Calculated properties

intermetallic TiVAu (P4/nmm) by r2SCAN with spin–orbit coupling → V orbital moment for magnetization along the c axis -0.016 Bohr magnetons, orbital magnetic moment of titanium with spins along the a axis 0.000 Bohr magnetons, orbital magnetic moment of vanadium with spins along the a axis -0.014 Bohr magnetons
Ga$_2$Ir$_2$Co$_2$FeTi (P$\bar{4}$m2) by r2SCAN with spin–orbit coupling → Ti orbital moment for magnetization along the c axis -0.006 Bohr magnetons, Ir orbital moment for magnetization along the c axis 0.009 Bohr magnetons
intermetallic NbVCo (Imma) by r2SCAN with spin–orbit coupling → Co orbital magnetic moment (spin quantization axis along b) 0.038 Bohr magnetons
thallium chromium sulfide Tl$_2$Cr$_3$S$_6$ (C2/m) by r2SCAN with spin–orbit coupling → orbital magnetic moment of thallium with spins along the a axis 0.003 Bohr magnetons
intermetallic Rh$_2$MnAl (Fm$\bar{3}$m) by r2SCAN with spin–orbit coupling → Rh orbital moment for magnetization along [1 1 $\bar{1}$] -0.005 Bohr magnetons, Rh orbital moment for magnetization along [1 $\bar{1}$ 0] 0.002 Bohr magnetons
intermetallic Ni$_4$Rh$_4$Cu (I4/mmm) by r2SCAN with spin–orbit coupling → Ni orbital moment for magnetization along the c axis 0.061 Bohr magnetons, orbital magnetic moment of nickel with spins along the a axis 0.054 Bohr magnetons
intermetallic NiPd$_2$Ag (P4/mmm) by r2SCAN with spin–orbit coupling → Ni orbital moment for magnetization along the c axis 0.080 Bohr magnetons, orbital magnetic moment of nickel with spins along the a axis 0.073 Bohr magnetons
intermetallic Co$_4$Al (I4/m) by r2SCAN with spin–orbit coupling → Co orbital moment for magnetization along the c axis 0.063 Bohr magnetons, orbital magnetic moment of cobalt with spins along the a axis 0.063 Bohr magnetons
CoNi2PtN (P4/mmm) by r2SCAN with spin–orbit coupling → orbital magnetic moment of nitrogen with spins along the a axis 0.004 Bohr magnetons
intermetallic Fe$_2$CoAl (Pmmm) by r2SCAN with spin–orbit coupling → Co orbital magnetic moment (spin quantization axis along b) 0.070 Bohr magnetons, Co orbital moment for magnetization along the c axis 0.055 Bohr magnetons
intermetallic Ti$_5$CoGa$_4$ (P4/mmm) by r2SCAN with spin–orbit coupling → Co orbital moment for magnetization along the c axis 0.039 Bohr magnetons
lanthanum chromium rhodium arsenide La$_2$CrRh$_3$As$_4$ (P$\bar{4}$m2) by r2SCAN with spin–orbit coupling → orbital magnetic moment of lanthanum with spins along the a axis -0.001 Bohr magnetons
Na$_3$VBO$_7$P (P2$_1$/m) by r2SCAN with spin–orbit coupling → V orbital magnetic moment (spin quantization axis along b) -0.038 Bohr magnetons
TiVPd (P4/nmm) by r2SCAN with spin–orbit coupling → V orbital moment for magnetization along the c axis -0.008 Bohr magnetons
intermetallic Cr$_2$NiRh$_6$ (Fmmm) by r2SCAN with spin–orbit coupling → Ni orbital magnetic moment (spin quantization axis along b) 0.048 Bohr magnetons
intermetallic Zr$_2$Cr$_3$Ru (Cmcm) by r2SCAN with spin–orbit coupling → Ru orbital moment for magnetization along the c axis 0.004 Bohr magnetons, orbital magnetic moment of ruthenium with spins along the a axis 0.003 Bohr magnetons
WMn2Pd9 (P4/mmm) by r2SCAN with spin–orbit coupling → W orbital moment for magnetization along the c axis -0.036 Bohr magnetons, orbital magnetic moment of tungsten with spins along the a axis -0.020 Bohr magnetons
intermetallic TaFeRu$_2$ (Fm$\bar{3}$m) by r2SCAN with spin–orbit coupling → orbital magnetic moment of iron with spins along the a axis 0.074 Bohr magnetons, orbital magnetic moment of ruthenium with spins along the a axis 0.025 Bohr magnetons
Hf2CoIr (P4/mmm) by r2SCAN with spin–orbit coupling → Hf orbital moment for magnetization along the c axis -0.003 Bohr magnetons, Co orbital moment for magnetization along the c axis 0.075 Bohr magnetons, orbital magnetic moment of hafnium with spins along the a axis 0.000 Bohr magnetons, orbital magnetic moment of cobalt with spins along the a axis 0.077 Bohr magnetons
intermetallic TiCrRh$_6$ (P4/mmm) by r2SCAN with spin–orbit coupling → Ti orbital moment for magnetization along the c axis -0.005 Bohr magnetons, orbital magnetic moment of titanium with spins along the a axis -0.006 Bohr magnetons
intermetallic V$_4$FeRh$_4$ (I4/mmm) by r2SCAN with spin–orbit coupling → V orbital moment for magnetization along the c axis -0.006 Bohr magnetons, Rh orbital moment for magnetization along the c axis 0.011 Bohr magnetons, orbital magnetic moment of vanadium with spins along the a axis -0.012 Bohr magnetons, orbital magnetic moment of rhodium with spins along the a axis 0.010 Bohr magnetons
intermetallic HfFe$_3$Co$_8$Ga$_4$ (R$\bar{3}$m) by r2SCAN with spin–orbit coupling → orbital magnetic moment of hafnium with spins along the a axis -0.006 Bohr magnetons
intermetallic NbMnSn$_4$ (P6$_2$22) by r2SCAN with spin–orbit coupling → Nb orbital moment for magnetization along the c axis 0.001 Bohr magnetons, orbital magnetic moment of niobium with spins along the a axis 0.006 Bohr magnetons
VFeRuSi (F-43m) by r2SCAN with spin–orbit coupling → Ru orbital moment for magnetization along the c axis 0.002 Bohr magnetons, orbital magnetic moment of ruthenium with spins along the a axis 0.002 Bohr magnetons
Hf3Zr3MnTe2 (P-62m) by r2SCAN with spin–orbit coupling → orbital magnetic moment of zirconium with spins along the a axis -0.001 Bohr magnetons
calcium iron germanide CaFe$_3$Ge$_2$ (P6$_3$/mmc) by r2SCAN with spin–orbit coupling → Ca orbital moment for magnetization along the c axis -0.001 Bohr magnetons, orbital magnetic moment of calcium with spins along the a axis -0.002 Bohr magnetons
intermetallic TiMn$_3$Ir$_2$Al$_2$ (P$\bar{4}$m2) by r2SCAN with spin–orbit coupling → orbital magnetic moment of iridium with spins along the a axis 0.019 Bohr magnetons
manganese scandium oxide Mn$_2$Sc$_2$O$_7$ (Fd$\bar{3}$m) by r2SCAN with spin–orbit coupling → orbital magnetic moment of manganese with spins along the a axis -0.014 Bohr magnetons
intermetallic HfCoRhIn (F$\bar{4}$3m) by r2SCAN with spin–orbit coupling → Co orbital moment for magnetization along the c axis 0.066 Bohr magnetons, Rh orbital moment for magnetization along the c axis 0.021 Bohr magnetons, orbital magnetic moment of cobalt with spins along the a axis 0.063 Bohr magnetons
intermetallic Co$_2$MnIn (P4/mmm) by r2SCAN with spin–orbit coupling → Co orbital moment for magnetization along the c axis 0.045 Bohr magnetons, orbital magnetic moment of cobalt with spins along the a axis 0.058 Bohr magnetons
intermetallic NbFe$_4$Ir (F$\bar{4}$3m) by r2SCAN with spin–orbit coupling → orbital magnetic moment of niobium with spins along the a axis -0.054 Bohr magnetons, orbital magnetic moment of iron with spins along the a axis 0.092 Bohr magnetons, orbital magnetic moment of iridium with spins along the a axis 0.139 Bohr magnetons
cobalt nickel boride CoNiB (Fmmm) by r2SCAN with spin–orbit coupling → Ni orbital magnetic moment (spin quantization axis along b) 0.008 Bohr magnetons, Ni orbital moment for magnetization along the c axis 0.005 Bohr magnetons